Simulation summary

Crystal & Space group & Method & Result \\
\hline
rhombohedral COS & R3m, no. 160 & HSE06+D3(BJ) & conventional cell volume (hexagonal axes, Z = 3) 194.3 Å³ \\
trigonal PtGe2SSe2 & P3m1, no. 156 & SOGGA11 & conventional cell volume (12 atoms) 221.6 Å³ \\
monoclinic C6H8Cl2O4Pb2 & P21/c, no. 14 & r2SCAN+rVV10 & conventional cell volume 491.0 Å³; number of atoms in the cell 44 \\
triclinic K3SbO & P1, no. 1 & r2SCAN meta-GGA & conventional cell volume (15 atoms) 475.8 Å³ \\